DFT results

rhombohedral RbRhSe<sub>2</sub> (space group R-3m) by r²SCAN shifted to the HSE06 gap => calculated absorption onset relative to the band gap 0.10 eV, direct-transition absorption onset at α = 10 × 10⁴ cm⁻¹ 2.18 eV, optical absorption coefficient for vertical transitions at a wavelength of 589 nm 6.2 per μm, theoretical maximum power conversion efficiency of a 0.5 μm thick solar cell from direct absorption 23.6 %
orthorhombic SrLuCuTe<sub>3</sub> (space group Cmcm) by an optimally tuned hybrid (PBE-based, with a spin-orbit correction) => min. direct gap minus E<sub>g</sub> (optimally tuned hybrid DFT) 0.36 eV
trigonal LaCrReO<sub>6</sub> (space group P-31c) by r²SCAN+U => formation energy per atom -2.57 eV/atom
CrNi2Pd (space group P4/mmm) by r2SCAN => formation energy per atom 0.01 eV/atom
tetragonal ordered Ta<sub>0.5</sub>Nb<sub>0.5</sub>W (space group P4/mmm) by r2SCAN => G 73.5 GPa, elastic modulus 201 GPa, Poisson ratio 0.37, ρ<sub>calc</sub> 15.9 g/cc, bulk modulus B 250 GPa, universal elastic anisotropy (A<sub>U</sub>) 0.27
rhombohedral FePd<sub>4</sub>Ag<sub>2</sub> (space group R-3m) by r2SCAN => average QTAIM atomic volume of Fe 11.5 Å3, average QTAIM atomic volume of Pd 16.0 Å3, average QTAIM atomic volume of Ag 15.5 Å3
rhombohedral ThNCl (space group R-3m) by PBEsol => average ε<sub>∞</sub> 4.755, static refractive index n(0) averaged over directions 2.180, birefringence Δn (n<sub>e</sub> − n<sub>o</sub>) -0.430
CoAl(110)–LaAlO<sub>3</sub>(10−10) interface by r²SCAN+rVV10 with HSE06 band edges => n-type SBH 1.87 eV
monoclinic La<sub>2</sub>MnGaO<sub>6</sub> (space group P2<sub>1</sub>/c) by r²SCAN+U shifted to the HSE06 gap => principal index of refraction at λ = 589 nm with vibration direction 54° from c 2.14, b-axis refractive index at 589 nm 2.22, index of refraction at 589 nm along a principal axis tilted 21° from a 2.27
orthorhombic BiSc<sub>2</sub>TaO<sub>8</sub> (space group Cmmm) by r2SCAN => Bi 6s electron count per atom (filled states) 1.0, centroid of the occupied Bi 6s PDOS (E<sub>VBM</sub> = 0) -9.08 eV, Bi 6p electron count per atom (filled states) 1.0, centroid of the occupied Bi 6p PDOS (E<sub>VBM</sub> = 0) -4.48 eV, Sc 3d electron count per atom (filled states) 1.1, centroid of the occupied Sc 3d PDOS (E<sub>VBM</sub> = 0) -2.79 eV
cubic Ni<sub>6</sub>Al<sub>2</sub>B (space group Fm-3m) by r2SCAN => real part of the dielectric constant at a wavelength of 633 nm -10, imaginary part of the dielectric function at 633 nm 17
monoclinic Ra<sub>2</sub>CoSi<sub>2</sub>O<sub>7</sub> (space group C2/c) by r²SCAN+U => bulk modulus 82 GPa
hexagonal AgZn<sub>15</sub> (space group P-6m2) by r2SCAN => V/N 14.2 Å^3/atom
rhombohedral CoPd<sub>2</sub>PtTe<sub>6</sub> (space group R-3), P = 2 GPa by SOGGA (remark: doubtful) => electronic density of states near the Fermi level (within about 0.2 eV) 0.463 states/eV per atom
monoclinic Zr<sub>3</sub>Sn<sub>2</sub>S<sub>8</sub> (space group C2/m), holes in the valence band by HSE06 + SOC => peak τ-scaled power factor σS²/τ at room temperature under the constraint abs(S) ≥ 100 μV K⁻¹ 7.6 ×10¹⁰ W/(m K² s)
monoclinic Ba<sub>6</sub>PN<sub>2</sub> (space group C2/m), (010) facet, film 8.2 angstroms in thickness by r2SCAN => mean NN distance 2.590 Å, slab thickness between the outermost nuclei 6.681 Å, minimum interatomic distance 2.451 Å
rhombohedral ZrTi<sub>2</sub>N<sub>3</sub> (space group R32) by MACE-MPA-0 (machine-learned potential) => V/N 10.4 Å^3/atom
trigonal ordered Rb<sub>1.5</sub>K<sub>0.5</sub>AgH<sub>3</sub> (space group P-3m1) by r2SCAN => Rb 4p electron count per atom (filled states) 6.0, centroid of the occupied Rb 4p PDOS (E<sub>VBM</sub> = 0) -10.92 eV, K 3p electron count per atom (filled states) 6.0, centroid of the occupied K 3p PDOS (E<sub>VBM</sub> = 0) -13.33 eV, Ag 4d electron count per atom (filled states) 9.9, centroid of the occupied Ag 4d PDOS (E<sub>VBM</sub> = 0) -3.12 eV
orthorhombic Ti<sub>8</sub>CrGa<sub>2</sub> (space group Immm) by r2SCAN => maximum sphere-projected spin moment 1.45 Bohr magnetons
tetragonal ordered In<sub>0.75</sub>Ga<sub>0.25</sub>As<sub>0.75</sub>P<sub>0.25</sub> (space group P4/mmm) by PBEsol => electronic density of states near the Fermi level (within about 0.4 eV) 0.499 states/eV per atom
Na2SrSnBr6 (space group R3) by PBEsol => formation energy per atom -1.61 eV/atom
tetragonal La<sub>4</sub>SnSe<sub>2</sub>S (space group I4/mmm) by r2SCAN => V/N 29.7 Å^3/atom
B11 TiAu (space group P4/nmm) by r2SCAN => real part of the dielectric constant at a wavelength of 633 nm 4.6, imaginary part of the dielectric function at 633 nm 26
orthorhombic Sr<sub>2</sub>Pd<sub>4</sub>Tl<sub>3</sub> (space group Cmce) by r2SCAN => V/N 22.8 Å^3/atom
Sr3SeS2 (space group P-3m1), holes by HSE06 + SOC => Seebeck coefficient (1e+18 cm⁻³ doping, 600 K) 599 μV K⁻¹, Seebeck coefficient (1e+19 cm⁻³ doping, 600 K) 403 μV K⁻¹, Seebeck coefficient (1e+20 cm⁻³ doping, 600 K) 221 μV K⁻¹, Seebeck coefficient (1e+21 cm⁻³ doping, 600 K) 85 μV K⁻¹
monoclinic Na<sub>3</sub>PmBi<sub>2</sub>Te<sub>6</sub> (space group C2/m) by r²SCAN+rVV10 (remark: 4f levels left out) => energy above the convex hull 6 meV per atom, ρ<sub>calc</sub> 5.97 g/cc, formation energy with SOC -0.906 eV/atom
tetragonal LaPt<sub>2</sub>GaAl (space group I-4m2) by r2SCAN => Ga 4s electron count per atom (filled states) 1.1, occupied Ga 4s band center relative to the Fermi level -6.98 eV, Ga 4p electron count per atom (filled states) 2.1, occupied Ga 4p band center relative to the Fermi level -3.63 eV, Al 3p electron count per atom (filled states) 2.0, occupied Al 3p band center relative to the Fermi level -3.63 eV
tetragonal La<sub>2</sub>AuIn (space group P4/mmm) by r2SCAN => La 5d electron count per atom (filled states) 2.2, occupied La 5d band center relative to the Fermi level -2.08 eV, La 4f electron count per atom (filled states) 0.2, occupied La 4f band center relative to the Fermi level -1.55 eV, Au 5d electron count per atom (filled states) 9.6, occupied Au 5d band center relative to the Fermi level -4.87 eV
YVCo2Sb2 (space group Pmn21) by r²SCAN shifted to the HSE06 gap => refractive index along the a axis at 589 nm 5.62, b-axis refractive index at 589 nm 6.30, real part of the refractive index for E ∥ c at 589 nm 5.80
CsCl-type RbBr (space group Pm-3m) by r²SCAN+rVV10 => average QTAIM atomic volume of Rb 27.5 Å3, average QTAIM atomic volume of Br 40.2 Å3
CsKNa2Li12Si4O16 (space group I4/m) by r2SCAN => conduction-band Fröhlich electron–phonon coupling constant 3.38, polaronic binding energy of a conduction electron 198 meV, electron polaron effective mass 1.1 m_0, hole–LO-phonon Fröhlich coupling α<sub>h</sub> 9.10, mean longitudinal optical phonon energy 56 meV
monoclinic Na<sub>3</sub>Ca<sub>2</sub>TaS<sub>6</sub> (space group C2/m) by r²SCAN shifted to the HSE06 gap => calculated absorption onset relative to the band gap 0.31 eV, direct-transition absorption onset at α = 10 × 10⁴ cm⁻¹ 2.86 eV, optical absorption coefficient for vertical transitions at a wavelength of 589 nm 0.00 per μm, theoretical maximum power conversion efficiency of a 0.5 μm thick solar cell from direct absorption 7.9 %